Simulation summary

| Compound | Space group | Functional | Direct absorption at 589 nm [per μm] | Efficiency of an ideal solar cell 0.5 μm thick by direct absorption [%] |
|---|---|---|---|---|
| ThOs₄P₁₂ | Im-3 | r2SCAN shifted to the HSE06 gap | 11 | 8.6 |